Computed values

Within RPBE, the (010) surface of La3Ge2Si in No. 63 is found to have a non-dissociative N2 adsorption energy with the RPBE functional of -0.42 eV.